DFT results

Q: What does DFT (LDA) give for Zr2CN [P4/mmm, No. 123]?
A: The unit cell volume (Z = 1) is 48.17 Å³.

Task: estimate the r2SCAN+rVV10 result for Zr2Au2In [P4_2/mnm, No. 136].
Answer: volume of the unit cell (20 atoms) 401.9 Å³